First-principles data

formula & space group & case & observed & method & remark & result \\
\hline
Fe2Ta2O7 & No. 12 & - & - & r2SCAN+U & - & conduction-band effective mass 2.30 mₑ \\
hexagonal LuFeO3 & No. 185 & - & - & r2SCAN+U & - & m_e* in the ab plane 4.5 mₑ \\
Rb3Pb2NpS6 & No. 12 & - & - & r2SCAN+rVV10 & - & maximum sphere-projected spin moment 2.42 μB \\
V6CoPt & No. 200 & - & - & r2SCAN & - & intensity reflection coefficient at 450 nm 62 %; intensity reflection coefficient at 550 nm 67 %; intensity reflection coefficient at 633 nm 71 %; intensity reflection coefficient at 650 nm 70 % \\
Mg3Hg2Se3Te2 & Cm & - & - & PBEsol & without LO-TO splitting & highest Γ-point phonon frequency 290 1/cm \\
Ba8H2As4O & No. 139 & - & - & r2SCAN+rVV10 & - & energy above hull (E_hull) 18 meV per atom; crystal binding energy relative to isolated atoms 3.93 eV atom⁻¹; calculated density 5.14 g cm⁻³ \\
CaYSc2Se4 & No. 10 & - & - & r2SCAN & - & unscreened plasma frequency 4.26 eV; root-mean-square Fermi velocity 5.45 ×10⁵ m/s; interconnect figure of merit ρλ 15.9 ×10⁻¹⁶ Ω m²; minimum plasma frequency 4.07 eV; largest principal value of ω_p 4.48 eV; product of bulk resistivity and mean free path (ρ_0λ) along the optimal axis 14.6 ×10⁻¹⁶ Ω m² \\
Ti4GeC3 & P63/mmc & - & - & r2SCAN & - & bulk modulus 201 GPa \\
MoNiP8 & No. 163 & - & - & r2SCAN & - & average phonon frequency 294 1/cm; Debye temperature from the mean lattice vibrational frequency 565 K; largest phonon DOS gap 16 1/cm; energy of zero-point lattice vibrations 54.7 meV per atom; mass-specific isochoric heat capacity at 298 K 0.519 J g⁻¹ K⁻¹ \\
VZrCN & P4mm & - & - & PBEsol & doubtful: two programs disagree under PBEsol & power reflection coefficient at 589 nm 39.14 %; optical extinction coefficient at a wavelength of 589 nm 2.001 \\
Dy3Ni4Sn4 & No. 71 & - & - & r2SCAN & 4f moments left out & net magnetic moment μ 0.00 μB per atom \\
PbCO3 & No. 155 & cell parameters taken from BaCO3 & unstrained PbCO3 (Pnma): band gap = 4.4 eV & HSE06 & - & theoretical bandgap 4.18 eV \\